Calculated properties

Pt4S3Se5 (Cm) by r2SCAN+D3(BJ)-ATM => volume of the conventional unit cell (24 atoms) 493.8 Å³
TaTi3HfN5 (R3m) by SevenNet-l3i5 (machine-learned potential) => conventional cell volume (hexagonal axes) 308.5 Å³, number of formula units Z 3
PdCo4Mn (P2/m) by DFT-PBEsol => unit cell volume (Z = 1) 69.51 Å³, volume per atom 11.58 Å³
Tl2SBr2Cl4 (I4/mmm) by LAK => cell volume V (Z = 2) 509.4 Å³, volume per atom 28.30 Å³
Pd4RuFe5 (Cmmm) by DFT-PBEsol => cell volume V 258.6 Å³, number of atoms in the cell 20
Al3InP3N (Pmm2) by GFN1-xTB (tight binding) => conventional cell volume 161.8 Å³, number of atoms in the cell 8
AlZn3La (I4mm) by WC => cell volume V (10 atoms) 192.6 Å³, volume per atom 19.26 Å³
Al4CuNi2 (Cm) by DFT-HSE06 => volume of the conventional unit cell 185.3 Å³, number of formula units Z 2
IrHf (P4/mmm) by GAM => unit-cell volume (2 atoms) 34.93 Å³
AgLiPd2Zr2 (Amm2) by HISS => cell volume V (Z = 2) 210.6 Å³
RbCuF6 (R-3m) by DFT-r2SCAN => unit cell volume (hexagonal axes) 357.8 Å³, number of atoms in the cell 24, volume per atom 14.91 Å³
AlScO3 (Cm) by DFT-PBEsol => volume of the unit cell (Z = 4) 221.9 Å³
ordered Cd0.75Zn0.25Se (P-43m) by DFT-PBEsol => unit cell volume 213.3 Å³, number of atoms in the cell 8, volume per atom 26.66 Å³
Hg4Mg2Se5S (P1) by DFT-PBEsol => cell volume 327.5 Å³, number of atoms in the cell 12, volume per atom 27.29 Å³
BiNi6Sb (Cmmm) by DFT-r2SCAN => cell volume (16 atoms) 208.8 Å³, volume per atom 13.05 Å³
Na2KBN2 (I4/mmm) by DFT (LDA) => conventional cell volume 172.1 Å³, number of formula units Z 2
Ti3MgN4 (Pm-3m) by DFT-r2SCAN => conventional cell volume 75.68 Å³, number of formula units Z 1, volume per atom 9.460 Å³
CdZn2O3 (Cmc21) by DFT-r2SCAN => unit cell volume (24 atoms) 317.0 Å³
ordered RbCd0.5Zn0.5P (P-6m2) by DFT (LDA) => cell volume V 157.7 Å³, number of atoms in the cell 6, volume per atom 26.28 Å³
ordered Te4I0.5Br0.5 (P1) by rev-vdW-DF2 => unit cell volume 362.8 Å³, number of atoms in the cell 10, volume per atom 36.28 Å³
C10H10Cl2N2 (P-1) by r2SCAN+rVV10 => volume of the conventional unit cell 507.8 Å³, number of formula units Z 2
SnPd6Hf (Fm-3m) by DFT-r2SCAN => unit cell volume 507.5 Å³, number of formula units Z 4
Sn2AgAu (P-3m1) by DFT (LDA) => unit cell volume 87.54 Å³, number of formula units Z 1, volume per atom 21.89 Å³
TiPt (C2/m) by DFT-PBEsol => cell volume (8 atoms) 122.2 Å³
Ca4Au2AsP (P2/m) by DFT-r2SCAN => cell volume V 216.8 Å³, number of formula units Z 1, volume per atom 27.10 Å³
tetragonal rutile SnO2 by RPBE => unit-cell volume 77.17 Å³, number of atoms in the cell 6, volume per atom 12.86 Å³
Bi3Sb3S2Te7 (P1) by r2SCAN+D3(BJ) => unit cell volume 484.9 Å³, number of atoms in the cell 15
In4BAs4Sb (R3m) by DFT-r2SCAN => unit cell volume (hexagonal axes) 807.5 Å³, number of atoms in the cell 30
Al5Ni (R-3c) by MACE-MPA-0 (machine-learned potential) => volume of the unit cell (hexagonal axes, 36 atoms) 530.7 Å³, volume per atom 14.74 Å³
Zr2PbBaO6 (P4/mmm) by LAK => volume of the conventional unit cell (10 atoms) 150.4 Å³
CdLi2SiGe2 (R3m) by DFT-PBE => volume of the unit cell (hexagonal axes, 18 atoms) 347.7 Å³
TaAl (P-6m2) by HSE12s+SOC => cell volume V 34.08 Å³, number of formula units Z 1, volume per atom 17.04 Å³